{"formula": "CsTi6Ge4Si2Te6", "sg": "Fmmm", "xc": "r2SCAN meta-GGA", "shear modulus of elasticity [GPa]": 22, "E [GPa]": 54}
{"formula": "Cd2SbAs2Cl", "sg": "C2/c", "xc": "r²SCAN+rVV10", "shear modulus of elasticity [GPa]": 15, "E [GPa]": 40}
{"formula": "SrAgSn", "sg": "Imm2", "xc": "r2SCAN meta-GGA", "shear modulus of elasticity [GPa]": 28.6, "E [GPa]": 71.3, "Poisson's ratio σ": 0.25, "volumetric mass density [g/cm3]": 6.38, "bulk modulus B [GPa]": 44.9, "elastic anisotropy index Aᵁ": 0.38}
{"formula": "Hf4AuSi4", "sg": "C2/m", "xc": "r2SCAN meta-GGA", "shear modulus of elasticity [GPa]": 93.6, "E [GPa]": 236, "Poisson's ratio σ": 0.26, "volumetric mass density [g/cm3]": 11.1, "bulk modulus B [GPa]": 162, "elastic anisotropy index Aᵁ": 0.21}
{"formula": "Hf2TiAuC", "sg": "P4/mmm", "xc": "r2SCAN meta-GGA", "shear modulus of elasticity [GPa]": 116, "E [GPa]": 287, "Poisson's ratio σ": 0.23, "volumetric mass density [g/cm3]": 12.4, "bulk modulus B [GPa]": 177, "elastic anisotropy index Aᵁ": 0.21}
{"formula": "SrTi11O20", "sg": "P-1", "xc": "r²SCAN+U", "shear modulus of elasticity [GPa]": 76.9, "E [GPa]": 197, "Poisson's ratio σ": 0.28, "volumetric mass density [g/cm3]": 4.34, "bulk modulus B [GPa]": 150, "elastic anisotropy index Aᵁ": 0.28}
{"formula": "Nb2NiGa3", "sg": "P63/mmc", "xc": "r2SCAN meta-GGA", "shear modulus of elasticity [GPa]": 109, "E [GPa]": 271, "Poisson's ratio σ": 0.25, "volumetric mass density [g/cm3]": 8.64, "bulk modulus B [GPa]": 178, "elastic anisotropy index Aᵁ": 0.02}
{"formula": "Cu2CoO4", "sg": "Fd-3m", "xc": "r²SCAN+U", "shear modulus of elasticity [GPa]": 66, "E [GPa]": 177}
{"formula": "VO2F", "sg": "Cc", "xc": "r2SCAN meta-GGA", "shear modulus of elasticity [GPa]": 29, "E [GPa]": 67}
{"formula": "Sc6Ni5Ga", "sg": "Cmmm", "xc": "r2SCAN meta-GGA", "shear modulus of elasticity [GPa]": 44.3, "E [GPa]": 117, "Poisson's ratio σ": 0.32, "volumetric mass density [g/cm3]": 5.43, "bulk modulus B [GPa]": 111, "elastic anisotropy index Aᵁ": 0.08}
{"formula": "Sr(VO)2(PO4)2·4H2O", "sg": "Cc", "xc": "r²SCAN+U", "shear modulus of elasticity [GPa]": 38.6, "E [GPa]": 99.8, "Poisson's ratio σ": 0.29, "volumetric mass density [g/cm3]": 3.14, "bulk modulus B [GPa]": 77.2, "elastic anisotropy index Aᵁ": 1.4}
{"formula": "LaYRhPt", "sg": "Amm2", "xc": "r2SCAN meta-GGA", "shear modulus of elasticity [GPa]": 27.1, "E [GPa]": 74.1, "Poisson's ratio σ": 0.37, "volumetric mass density [g/cm3]": 9.50, "bulk modulus B [GPa]": 93.5, "elastic anisotropy index Aᵁ": 1.8}
{"formula": "Ti2NbSi", "sg": "Cmcm", "xc": "r2SCAN meta-GGA", "shear modulus of elasticity [GPa]": 76.9, "E [GPa]": 198, "Poisson's ratio σ": 0.29, "volumetric mass density [g/cm3]": 5.52, "bulk modulus B [GPa]": 156, "elastic anisotropy index Aᵁ": 0.17}
{"formula": "SrGaSn", "sg": "P63/mmc", "xc": "r2SCAN meta-GGA", "shear modulus of elasticity [GPa]": 30.3, "E [GPa]": 73.5, "Poisson's ratio σ": 0.21, "volumetric mass density [g/cm3]": 5.38, "bulk modulus B [GPa]": 41.0, "elastic anisotropy index Aᵁ": 0.56}
{"formula": "ordered Sr4As0.5P2.5", "sg": "I-4", "xc": "r²SCAN+rVV10", "shear modulus of elasticity [GPa]": 23.7, "E [GPa]": 60.3, "Poisson's ratio σ": 0.27, "volumetric mass density [g/cm3]": 3.91, "bulk modulus B [GPa]": 44.2, "elastic anisotropy index Aᵁ": 0.51}
{"formula": "PtTi3Te6", "sg": "R-3", "xc": "r2SCAN meta-GGA", "shear modulus of elasticity [GPa]": 28.5, "E [GPa]": 72.8, "Poisson's ratio σ": 0.28, "volumetric mass density [g/cm3]": 7.31, "bulk modulus B [GPa]": 54.6, "elastic anisotropy index Aᵁ": 0.34}
{"formula": "TiAuGa2", "sg": "P4/mmm", "xc": "r2SCAN meta-GGA", "shear modulus of elasticity [GPa]": 51.0, "E [GPa]": 136, "Poisson's ratio σ": 0.33, "volumetric mass density [g/cm3]": 10, "bulk modulus B [GPa]": 131, "elastic anisotropy index Aᵁ": 0.18}
{"formula": "Ca7Ge3N2", "sg": "Cmmm", "xc": "r2SCAN meta-GGA", "shear modulus of elasticity [GPa]": 38.9, "E [GPa]": 93.9, "Poisson's ratio σ": 0.21, "volumetric mass density [g/cm3]": 3.28, "bulk modulus B [GPa]": 52.6, "elastic anisotropy index Aᵁ": 0.17}
{"formula": "Y2TeSe2", "sg": "Pnma", "xc": "r²SCAN+rVV10", "shear modulus of elasticity [GPa]": 31, "E [GPa]": 81}
{"formula": "Ti6MnSn2", "sg": "P-62m", "xc": "r2SCAN meta-GGA", "shear modulus of elasticity [GPa]": 57.4, "E [GPa]": 147, "Poisson's ratio σ": 0.28, "volumetric mass density [g/cm3]": 6.06, "bulk modulus B [GPa]": 112, "elastic anisotropy index Aᵁ": 0.32}
{"formula": "TlCrP2O7", "sg": "P21/c", "xc": "r²SCAN+U", "shear modulus of elasticity [GPa]": 47.5, "E [GPa]": 116, "Poisson's ratio σ": 0.22, "volumetric mass density [g/cm3]": 4.86, "bulk modulus B [GPa]": 68.1, "elastic anisotropy index Aᵁ": 0.64}
{"formula": "RbSn2Cl5", "sg": "I4/mcm", "xc": "r²SCAN+rVV10", "shear modulus of elasticity [GPa]": 11.1, "E [GPa]": 27.4, "Poisson's ratio σ": 0.23, "volumetric mass density [g/cm3]": 3.70, "bulk modulus B [GPa]": 16.6, "elastic anisotropy index Aᵁ": 0.31}
{"formula": "PbCrO(BO3)", "sg": "Pnma", "xc": "r²SCAN+U", "shear modulus of elasticity [GPa]": 49, "E [GPa]": 124}
{"formula": "I-Cu2WS4", "sg": "I-42m", "xc": "r²SCAN+rVV10", "shear modulus of elasticity [GPa]": 21.5, "E [GPa]": 52.7, "Poisson's ratio σ": 0.22, "volumetric mass density [g/cm3]": 4.96, "bulk modulus B [GPa]": 24.7, "elastic anisotropy index Aᵁ": 2.7}